Calculated properties

Br2 F2 Na1 Sb1 [C2/c]; HSE06, on the structure from r²SCAN, of the electrons alone, at long wavelengths; birefringence at the HSE06 level: 0.348; n$_{HSE06}$: 1.865
C1 F4 Lu1 Mg1 N2 Na1 [Pnma]; HSE06, on the structure from r²SCAN, of the electrons alone, at long wavelengths; birefringence at the HSE06 level: 0.272; n$_{HSE06}$: 1.534